{"compound": "CsCaTbCl6", "space_group": "P312", "method": "r²SCAN+rVV10", "unit cell volume [Å³]": 316.9, "number of atoms in the cell": 9}
{"compound": "Gd2Mg2CuAg3", "space_group": "Pn-3m", "method": "DFT (PBE)", "unit cell volume (Z = 2) [Å³]": 341.8, "volume per atom [Å³]": 21.36}
{"compound": "Pd4AgSb", "space_group": "C2/m, #12", "method": "DFT (r2SCAN)", "unit cell volume (12 atoms) [Å³]": 193.9}
{"compound": "Mg2TiZn6", "space_group": "P6/mmm, #191", "method": "DFT (PBEsol)", "conventional cell volume [Å³]": 139.5, "number of formula units Z": 1}
{"compound": "Mo3WCr9", "space_group": "R3m, #160", "method": "hybrid DFT (HSE06)", "cell volume V (hexagonal axes, 39 atoms) [Å³]": 493.6, "volume per atom [Å³]": 12.66}
{"compound": "Na2HgSiS2Se2", "space_group": "Fmm2, #42", "method": "DFT-LDA", "unit cell volume (Z = 4) [Å³]": 799.8}
{"compound": "Ba2SrNiO4", "space_group": "C2/c", "method": "r²SCAN+rVV10", "conventional cell volume (32 atoms) [Å³]": 549.8}
{"compound": "LaNi4Si", "space_group": "Cmmm, #65", "method": "hybrid DFT (HSE06)", "cell volume V (12 atoms) [Å³]": 169.5}
{"compound": "Na3LiBr2Cl2", "space_group": "Cmm2, #35", "method": "r²SCAN+D3(BJ)", "unit-cell volume [Å³]": 461.2, "number of atoms in the cell": 16}
{"compound": "Bi", "space_group": "P4/nmm, #129", "method": "optB88-vdW", "volume of the conventional unit cell [Å³]": 70.09, "number of atoms in the cell": 2, "volume per atom [Å³]": 35.05}
{"compound": "LuCoC2", "space_group": "Amm2, #38", "method": "PET-OMat-S (machine-learned potential)", "cell volume V (8 atoms) [Å³]": 91.02, "volume per atom [Å³]": 11.38}
{"compound": "Sr4GeTeI2", "space_group": "P2/m, #10", "method": "PET-OMAD-S (machine-learned potential)", "conventional cell volume [Å³]": 297.0, "number of atoms in the cell": 8}
{"compound": "BiAlO3", "space_group": "P4mm", "method": "CHGNet 0.3.0 (machine-learned potential)", "unit-cell volume (5 atoms) [Å³]": 62.07, "volume per atom [Å³]": 12.41}
{"compound": "Rb3Co2O5", "space_group": "C2/m, #12", "method": "r²SCAN+U", "unit cell volume (Z = 4) [Å³]": 731.2}
{"compound": "CsRhS2", "space_group": "R3m", "method": "rVV10", "unit-cell volume (hexagonal axes) [Å³]": 277.8, "number of formula units Z": 3, "volume per atom [Å³]": 23.15}
{"compound": "ReO3-type CaHfF6", "method": "DFT (r2SCAN)", "unit cell volume [Å³]": 613.8, "number of atoms in the cell": 32}
{"compound": "Li2Br3O2(ClO2)", "space_group": "P1", "method": "r²SCAN+rVV10", "cell volume [Å³]": 189.7, "number of formula units Z": 1}
{"compound": "Cu3Al4O8", "space_group": "P-1, #2", "method": "r²SCAN+U", "volume of the conventional unit cell [Å³]": 146.7, "number of formula units Z": 1, "volume per atom [Å³]": 9.780}
{"compound": "AlP", "space_group": "P63/mmc", "method": "DFT (PBEsol)", "unit cell volume [Å³]": 77.63, "number of formula units Z": 2}
{"compound": "YBCO-124 (Ba2YCu4O8)", "method": "LAK", "volume of the unit cell (Z = 2) [Å³]": 419.7, "volume per atom [Å³]": 13.99}
{"compound": "ZrGeO4", "space_group": "I41/a", "method": "DFT (r2SCAN)", "conventional cell volume (Z = 4) [Å³]": 252.1}
{"compound": "La2PoO2", "space_group": "I4/mmm, #139", "method": "DFT (r2SCAN)", "cell volume V (10 atoms) [Å³]": 231.7}
{"compound": "ScRhF6", "space_group": "R-3", "method": "DFT (r2SCAN)", "volume of the unit cell (hexagonal axes, Z = 3) [Å³]": 316.8}
{"compound": "ScSiTe3", "space_group": "P-31m, #162", "method": "rev-vdW-DF2", "conventional cell volume (10 atoms) [Å³]": 302.1}
{"compound": "AlGaAs2", "space_group": "P3m1, #156", "method": "DFT (PBEsol)", "unit cell volume [Å³]": 91.96, "number of atoms in the cell": 4, "volume per atom [Å³]": 22.99}
{"compound": "V6AlGe", "space_group": "Pm-3", "method": "DFT (r2SCAN)", "unit cell volume [Å³]": 107.8, "number of formula units Z": 1}
{"compound": "AgCuGa", "space_group": "R3m, #160", "method": "DFT (PBE)", "cell volume (hexagonal axes, Z = 3) [Å³]": 140.4}
{"compound": "PtZn7Ag", "space_group": "Fmm2, #42", "method": "DFT (PBEsol)", "unit cell volume [Å³]": 509.7, "number of atoms in the cell": 36}
{"compound": "LiPdPtZn", "space_group": "I4/mmm, #139", "method": "r²SCAN+rVV10", "conventional cell volume [Å³]": 211.0, "number of atoms in the cell": 16}
{"compound": "Li2Ba2PAs", "space_group": "P-6m2, #187", "method": "PET-OMat-S+D3(BJ) (machine-learned potential)", "volume of the unit cell [Å³]": 153.4, "number of formula units Z": 1}
{"compound": "MgZn2O3", "space_group": "R3, #146", "method": "DFT (PBE)", "cell volume (hexagonal axes, 36 atoms) [Å³]": 443.5, "volume per atom [Å³]": 12.32}
{"compound": "NaMg2Pt2", "space_group": "I4/mmm", "method": "DFT (r2SCAN)", "cell volume (10 atoms) [Å³]": 204.3}